| Crystal | Symmetry | Method | Remark | Result |
|---|---|---|---|---|
| Zr$_2$PtAl$_3$ | P3m1, trigonal | SevenNet-0 (machine-learned potential) | doubtful: the cell is unstable against strain in DFT | elastic stiffness c11 97.50 GPa; elastic stiffness c12 97.67 GPa; elastic stiffness c13 105.3 GPa; elastic stiffness c33 163.0 GPa; elastic stiffness c44 14.88 GPa |
| Mg$_2$ScTiRh$_2$Pt$_2$ | P-42m, tetragonal | PET-OMAD-S (machine-learned potential) | - | elastic stiffness c11 134.6 GPa; elastic stiffness c12 181.1 GPa; elastic stiffness c13 128.9 GPa; elastic stiffness c33 202.6 GPa; elastic stiffness c44 76.80 GPa; highest Γ-point phonon frequency of the simulation cell 349.0 cm^-1 |
| Re$_3$B | Cmcm, orthorhombic | r2SCAN+D3 | from a calculation that gave no moduli | elastic stiffness c11 635 GPa; elastic stiffness c12 285 GPa; elastic stiffness c13 283 GPa; elastic stiffness c33 613 GPa; elastic stiffness c44 -16.4 GPa; elastic stiffness c66 248 GPa |